Simulation summary

InAgGeTe4 in I-4, #82
functional: r2SCAN+rVV10
heat of formation: -0.22 eV atom⁻¹